Computed values

According to r2SCAN, AgAu6Ge (space group P4/mmm) has an interband ε2 (3 eV) of 10 and an interband ε2 (5 eV) of 5.7.